Calculated properties

Hg4BeSe5 (I-4), interstitial Hg, in the growth that favours it most
functional: r2SCAN+rVV10 with HSE06 band edges
remark: further charges may be stable
formation energy with Fermi level at valence band top (charge +2): 0.36 eV
formation energy with Fermi level at valence band top (charge +1): 0.97 eV
formation energy with Fermi level at valence band top (charge 0): 1.59 eV

MoIr2 (Pmmn)
functional: DFT (r2SCAN)
shear modulus: 189 GPa
Young's modulus: 479 GPa

SrIn2O4 (Pnma, #62), native O interstitial (O_i)
functional: r2SCAN with HSE06 band edges
remark: further charges may be stable
unpaired electrons (charge +2): 0.00
unpaired electrons (charge +1): 1
unpaired electrons (charge 0): 0.00
unpaired electrons (charge -2): 0.00

InGa5P2Sb4 (P3m1), +0.75% biaxial strain in the (0001) plane
functional: DFT (r2SCAN)
energy relative to the unstrained cell: 1.122 meV/atom
mean in-plane stress, positive in tension: 0.960 GPa

Ge2Si3C3 (Pm, #6)
functional: PET-OMat-S (machine-learned potential)
energy of formation: 0.26 eV/atom

alpha-GaN, complex formed by a vacancy on the Ga sublattice and a Be dopant on a Ga site (VGa–BeGa)
functional: hybrid DFT (HSE06)
remark: Be_Ga–v_Ga can rearrange into a lower defect
transition level above valence band (-1/-2): 1.71 eV
transition level below conduction band (-1/-2): 1.49 eV
transition level above valence band (-2/-3): 2.16 eV
transition level below conduction band (-2/-3): 1.04 eV

Mg3Zn3In8 (Immm)
functional: DFT (r2SCAN)
reflectance (450 nm): 85 %
reflectance (550 nm): 83 %
reflectance (633 nm): 80 %
reflectance (650 nm): 81 %

LaPt2Zn3 (P6/mmm)
functional: DFT (r2SCAN)
energy of formation: -0.78 eV/atom

K3CrS4 (Fmm2)
functional: r2SCAN+rVV10
remark: elastically unstable
elastic constant (C11): 38.5 GPa
elastic constant (C12): 21.7 GPa
elastic constant (C13): 15.9 GPa
elastic constant (C22): 40.3 GPa
elastic constant (C23): 4.2 GPa
elastic constant (C33): 45.1 GPa

NbV2Si6 (C222, #21)
functional: DFT (r2SCAN)
shear modulus: 154 GPa
Young's modulus: 362 GPa
Poisson ratio: 0.17
density: 5.06 g/cm³
hydrostatic bulk modulus: 184 GPa
universal anisotropy index: 0.05

Ba3La6CoCu2 (P-31c, #163)
functional: r2SCAN+rVV10
volume: 37.6 Å³/atom

schafarzikite-type MgSb2O4, native O interstitial (O_i), under the most favorable growth conditions for the defect
functional: r2SCAN with HSE06 band edges
formation energy with Fermi level at valence band top (charge +1): 1.20 eV
formation energy with Fermi level at valence band top (charge 0): 1.97 eV
formation energy with Fermi level at valence band top (charge -1): 4.01 eV
formation energy with Fermi level at valence band top (charge -2): 6.28 eV